{"compound": "Y3BiO7", "space_group": "P-1", "system": "self-trapped electron", "method": "r2SCAN", "energy gain upon self-trapping [eV]": 0.64, "trap level below the conduction band edge [eV]": 1.60, "structural distortion energy ΔE_dist [eV]": 0.96}
{"compound": "calcium bismuth oxide (CaBi4O9)", "space_group": "P2/c", "system": "hole trapped by its own lattice distortion", "method": "r2SCAN", "remark": "no self-trapped carrier was found", "energy gain upon self-trapping [eV]": 0.00}
{"compound": "ordered Ga0.75Al0.25P", "space_group": "I-42m", "system": "self-trapped electron polaron", "method": "r2SCAN", "remark": "no self-trapped carrier was found", "energy gain upon self-trapping [eV]": 0.00}
{"compound": "barium titanium oxide (Ba3Ti2O7)", "space_group": "Fmm2", "system": "hole trapped by its own lattice distortion", "method": "r2SCAN", "energy gain upon self-trapping [eV]": 0.47, "trap level above the valence band edge [eV]": 1.36, "structural distortion energy ΔE_dist [eV]": 0.89, "hopping activation energy E_a [eV]": 0.15}
{"compound": "Ta2Ni3S8", "space_group": "Pbam", "system": "self-trapped electron", "method": "r2SCAN", "remark": "no self-trapped carrier was found", "energy gain upon self-trapping [eV]": 0.00}
{"compound": "dolomite-type barium titanium borate", "system": "hole trapped by its own lattice distortion", "method": "r2SCAN", "remark": "The perfect crystal gains by a distortion that a defect or a carrier set off in another calculation, so it is probably unstable at 0 K, and these numbers are for the undistorted form", "energy gain upon self-trapping [eV]": 0.59, "trap level above the valence band edge [eV]": 1.71, "structural distortion energy ΔE_dist [eV]": 1.12, "hopping activation energy E_a [eV]": 0.22}
{"compound": "InSiSe3", "space_group": "C2/m", "system": "self-trapped hole", "method": "r²SCAN+rVV10", "remark": "no self-trapped carrier was found", "energy gain upon self-trapping [eV]": 0.00}
{"compound": "aluminium tantalate", "space_group": "I4_1md", "system": "hole trapped by its own lattice distortion", "method": "r2SCAN", "energy gain upon self-trapping [eV]": 0.43, "trap level above the valence band edge [eV]": 1.90, "structural distortion energy ΔE_dist [eV]": 1.47, "hopping activation energy E_a [eV]": 0.31}
{"compound": "BeAl2SiN4", "space_group": "I-42m", "system": "hole trapped by its own lattice distortion", "method": "r2SCAN", "energy gain upon self-trapping [eV]": 0.34, "trap level above the valence band edge [eV]": 1.44, "structural distortion energy ΔE_dist [eV]": 1.10, "hopping activation energy E_a [eV]": 0.24}
{"compound": "calcium copper sulfide (CaCu2S2)", "space_group": "P-3m1", "system": "hole trapped by its own lattice distortion", "method": "r2SCAN", "remark": "no self-trapped carrier was found", "energy gain upon self-trapping [eV]": 0.00}
{"compound": "iridium(IV) sulfide", "space_group": "Pnma", "system": "hole trapped by its own lattice distortion", "method": "r2SCAN", "remark": "no self-trapped carrier was found", "energy gain upon self-trapping [eV]": 0.00}
{"compound": "molybdenum sulfide selenide", "space_group": "P-6m2", "system": "hole trapped by its own lattice distortion", "method": "r²SCAN+rVV10", "remark": "no self-trapped carrier was found", "energy gain upon self-trapping [eV]": 0.00}
{"compound": "calcium zinc oxide (Ca2ZnO3)", "space_group": "Cmc2_1", "system": "self-trapped electron polaron", "method": "r2SCAN", "remark": "no self-trapped carrier was found", "energy gain upon self-trapping [eV]": 0.00}
{"compound": "Sc6TeO12", "space_group": "R-3", "system": "self-trapped electron polaron", "method": "r2SCAN", "energy gain upon self-trapping [eV]": 1.17, "trap level below the conduction band edge [eV]": 2.59, "structural distortion energy ΔE_dist [eV]": 1.42}
{"compound": "ullmannite-type IrSbSe", "space_group": "P2_13", "system": "self-trapped electron polaron", "method": "r2SCAN", "remark": "no self-trapped carrier was found", "energy gain upon self-trapping [eV]": 0.00}
{"compound": "bismuth indium sulfide (Bi4In2S9)", "space_group": "P-3c1", "system": "self-trapped electron polaron", "method": "r²SCAN+rVV10", "remark": "no self-trapped carrier was found", "energy gain upon self-trapping [eV]": 0.00}